ZrSeS2 in Pm, no. 6
functional: HSE06+D3
theoretical band gap: 1.2 eV

KIrO3 in Fd-3m, no. 227
functional: GGA-PBE
theoretical band gap: 0.0 eV